Simulation summary

Compound & Symmetry & Method & Magnetic moment [μB per formula unit] \\
\hline
VCr2Rh5 & I4/mmm & DFT-r2SCAN & 3.22 \\
VO & R-3 & DFT-r2SCAN & 0.00 \\